Calculated properties

formula  functional  remark  index of refraction (n) for 1550 nm light
a-Ge20Sb15Te37Se28  r2SCAN with HSE06's shift  a learned potential made the glass  3.705